Calculated properties

r2SCAN+U predicts that Cu2NiMn3O8 [R-3m, #166] (remark: without LO-TO splitting) has a top zone-centre optical mode of 624 cm-1.
GGA-PBEsol gives RuPt2Ag [P4/mmm, #123] (remark: without LO-TO splitting) a top zone-centre optical mode of 233 cm-1.
r2SCAN+rVV10 gives La4Se5S [Immm, #71] (remark: has imaginary modes; without LO-TO splitting) a top zone-centre optical mode of 236 cm-1.
MACE-MPA-0 (machine-learned potential) predicts that Sr2PdPtAs2 [Pc, #7] (remark: without LO-TO splitting) has a top zone-centre optical mode of 186 cm-1.